r2SCAN meta-GGA gives Ba2Ge3Pd4Sb (P-4m2, No. 115) a volume of 22 Å³ per atom.